{"formula": "Sc2Ni2Ge", "sg": "C2/c", "xc": "DFT (r2SCAN)", "elastic constant C44 [GPa]": 49.6, "elastic constant C55 [GPa]": 55.2, "elastic constant C66 [GPa]": 53.7, "elastic constant C15 [GPa]": -18.5, "elastic constant C25 [GPa]": 11.7, "elastic constant C35 [GPa]": -16.1}
{"formula": "Na2RuO3", "sg": "C2/c", "xc": "DFT (r2SCAN)", "elastic constant C46 [GPa]": -12.5}
{"formula": "La2Rh4Ga3Sn", "sg": "P-4m2", "xc": "DFT (r2SCAN)", "elastic constant C11 [GPa]": 156, "elastic constant C12 [GPa]": 108, "elastic constant C13 [GPa]": 102, "elastic constant C33 [GPa]": 178, "elastic constant C44 [GPa]": 27.5, "elastic constant C66 [GPa]": 32.0}
{"formula": "BaLaNiS3", "sg": "Cmcm", "xc": "r2SCAN+rVV10", "elastic constant C11 [GPa]": 121, "elastic constant C12 [GPa]": 41.5, "elastic constant C13 [GPa]": 23.4, "elastic constant C22 [GPa]": 60.8, "elastic constant C23 [GPa]": 36.2, "elastic constant C33 [GPa]": 109}